According to SevenNet-0 (machine-learned potential), Ru5TaSi4 (P4/mmm) ((110)-plane biaxial strain: +1.5%, cell clamped out of plane) (remark: without LO-TO splitting) has a maximum zone-center phonon frequency (no LO-TO splitting) of 322 cm-1.